Computed values

r²SCAN run on D023 MnPd3 finished: unit cell volume (16 atoms) = 237.8 Å³
r²SCAN+rVV10 run on lithium zinc indium germanide Li3ZnInGe2 in R3m, #160 finished: unit cell volume (hexagonal axes) = 711.1 Å³, number of formula units Z = 6
r²SCAN+D4 run on CsGaHP in P3m1, #156 finished: unit cell volume (Z = 1) = 90.88 Å³
HSEsol run on magnesium mercury telluride MgHgTe2 in R3m, #160 finished: unit cell volume (hexagonal axes) = 401.8 Å³, number of formula units Z = 3
r²SCAN run on HORb in Cmcm, #63 finished: unit cell volume (12 atoms) = 202.5 Å³
LDA run on cuprostibite (Cu2Sb) finished: unit cell volume = 92.06 Å³, number of atoms in the cell = 6
PBEsol run on Hf2Ti2P in P-3m1 finished: unit cell volume (Z = 1) = 92.87 Å³
r²SCAN+rVV10 run on calcium indium chloride Ca3In2Cl8 in C2/m, #12 finished: unit cell volume = 816.1 Å³, number of formula units Z = 2
PBEsol run on Ru-Co-Ag compound RuCo3Ag in R3m, #160 finished: unit cell volume (hexagonal axes) = 185.4 Å³, number of atoms in the cell = 15
SevenNet-0 (machine-learned potential) run on ZnNi4AlP in P4/mmm finished: unit cell volume = 84.59 Å³, number of atoms in the cell = 7
r²SCAN+D4 run on barium chromium oxide Ba3Cr2O8 in R-3m, #166 finished: unit cell volume (hexagonal axes) = 605.7 Å³, number of atoms in the cell = 39
PET-OMat-S (machine-learned potential) run on Ti-Cu compound Ti2Cu3 in I4/mmm, #139 finished: unit cell volume = 139.2 Å³, number of atoms in the cell = 10